Calculated properties

EAM (force field) predicts that Ti₂CuAl₅ intermetallic (P4/mmm) has a softest optical mode frequency at q = 0 (negative if unstable) of 105.8 1/cm.
PBE0-1/3 predicts that Cd1 S1 Te4 Zn4 (I-4) has a softest optical mode frequency at q = 0 (negative if unstable) of 60.08 1/cm.